DFT results

formula  space group  method  result
La3Ag2Au4  C2/m  DFT (r2SCAN)  N_5d(EF) of La in states/(eV·La atom) 1.30; N_4f(EF) of La in states/(eV·La atom) 0.16; N_4d(EF) of Ag in states/(eV·Ag atom) 0.038; N_5d(EF) of Au in states/(eV·Au atom) 0.061
orthorhombic Ba₂Rh₃Sn₅  Ibam  DFT (r2SCAN)  N_5d(EF) of Ba in states/(eV·Ba atom) 0.46; N_4d(EF) of Rh in states/(eV·Rh atom) 0.70; N_5s(EF) of Sn in states/(eV·Sn atom) 0.041; N_5p(EF) of Sn in states/(eV·Sn atom) 0.41
tetragonal Sr₂CaGe₂  P4/mbm  DFT (r2SCAN)  N_4d(EF) of Sr in states/(eV·Sr atom) 0.53; N_3d(EF) of Ca in states/(eV·Ca atom) 0.47; N_4s(EF) of Ge in states/(eV·Ge atom) 0.005; N_4p(EF) of Ge in states/(eV·Ge atom) 0.72
monoclinic Co₂Ni₂Rh  C2/m  DFT (r2SCAN)  N_3d(EF) of Co in states/(eV·Co atom) 0.85; N_3d(EF) of Ni in states/(eV·Ni atom) 0.59; N_4d(EF) of Rh in states/(eV·Rh atom) 0.53
tetragonal Ag₂AuSb  P4/mmm  DFT (r2SCAN)  N_4d(EF) of Ag in states/(eV·Ag atom) 0.052; N_5d(EF) of Au in states/(eV·Au atom) 0.082; N_5s(EF) of Sb in states/(eV·Sb atom) 0.045; N_5p(EF) of Sb in states/(eV·Sb atom) 0.56
tetragonal SrNiGe₂Si  I4mm  DFT (r2SCAN)  N_4d(EF) of Sr in states/(eV·Sr atom) 0.16; N_3d(EF) of Ni in states/(eV·Ni atom) 0.39; N_4s(EF) of Ge in states/(eV·Ge atom) 0.052; N_4p(EF) of Ge in states/(eV·Ge atom) 0.28; N_3p(EF) of Si in states/(eV·Si atom) 0.32
NbRu2Zn  P4/mmm  DFT (r2SCAN)  N_4d(EF) of Nb in states/(eV·Nb atom) 0.26; N_4d(EF) of Ru in states/(eV·Ru atom) 0.50; N_3d(EF) of Zn in states/(eV·Zn atom) 0.020
CrPd2Ag  P4/mmm  DFT (r2SCAN)  N_3d(EF) of Cr in states/(eV·Cr atom) 1.00; N_4d(EF) of Pd in states/(eV·Pd atom) 0.43; N_4d(EF) of Ag in states/(eV·Ag atom) 0.064
VW4Si10  I4/mmm  DFT (r2SCAN)  N_3d(EF) of V in states/(eV·V atom) 1.05; N_5d(EF) of W in states/(eV·W atom) 0.29; N_3p(EF) of Si in states/(eV·Si atom) 0.040
cubic Y₄Pd₁₂In  Im3̄m  DFT (r2SCAN)  N_4d(EF) of Y in states/(eV·Y atom) 0.14; N_4d(EF) of Pd in states/(eV·Pd atom) 0.072; N_5s(EF) of In in states/(eV·In atom) 0.043; N_5p(EF) of In in states/(eV·In atom) 0.47
monoclinic PdAuSe₄  C2/m  DFT (r2SCAN)  N_4d(EF) of Pd in states/(eV·Pd atom) 0.29; N_5d(EF) of Au in states/(eV·Au atom) 0.15; N_4p(EF) of Se in states/(eV·Se atom) 0.37
orthorhombic La₃N₂Se  Cmcm  DFT (r2SCAN)  N_5d(EF) of La in states/(eV·La atom) 0.50; N_4f(EF) of La in states/(eV·La atom) 0.065; N_2p(EF) of N in states/(eV·N atom) 0.063; N_4p(EF) of Se in states/(eV·Se atom) 0.037